HfZr2TiPt4 (Pm, No. 6), spin-orbit: if heavy
functional: Eliashberg theory (on r2SCAN's linear response, with PBEsol's spin-orbit correction)
superconducting temperature by isotropic Eliashberg theory in r2SCAN, with any correction for spin-orbit coupling: 0.0 K
superconducting temperature by anisotropic Eliashberg theory in r2SCAN, with any correction for spin-orbit coupling: 0.1 K
electron-phonon coupling λ in r2SCAN, with any correction for spin-orbit coupling: 0.37
logarithmic mean energy of the phonons that couple in r2SCAN, with any correction for spin-orbit coupling: 12.0 meV
Sommerfeld coefficient γ in r2SCAN, with any correction for spin-orbit coupling: 14.19 mJ/(mol K²)
product of λ and the phonons' mean square energy: 95 meV²

HfTe (P4/nmm, No. 129), spin-orbit: if heavy
functional: Eliashberg theory (on r2SCAN's linear response, with PBEsol's spin-orbit correction)
superconducting temperature by isotropic Eliashberg theory in r2SCAN, with any correction for spin-orbit coupling: 0.4 K
superconducting temperature by anisotropic Eliashberg theory in r2SCAN, with any correction for spin-orbit coupling: 0.7 K
electron-phonon coupling λ in r2SCAN, with any correction for spin-orbit coupling: 0.46
logarithmic mean energy of the phonons that couple in r2SCAN, with any correction for spin-orbit coupling: 9.7 meV
Sommerfeld coefficient γ in r2SCAN, with any correction for spin-orbit coupling: 3.77 mJ/(mol K²)
London penetration depth without defects in r2SCAN, with any correction for spin-orbit coupling: 119 nm

LaZn2 (Imma, No. 74)
functional: isotropic Eliashberg theory in r2SCAN
superconducting temperature by isotropic Eliashberg theory in r2SCAN, with any correction for spin-orbit coupling: 6.1 K

Pd4Cu3H3 (I4mm), spin-orbit: if heavy
functional: isotropic Eliashberg theory in r2SCAN
superconducting temperature by isotropic Eliashberg theory in r2SCAN, with any correction for spin-orbit coupling: 0.4 K

ZrTi2Ni (Cmcm)
functional: isotropic Eliashberg theory in r2SCAN
superconducting temperature by isotropic Eliashberg theory in r2SCAN, with any correction for spin-orbit coupling: 0.0 K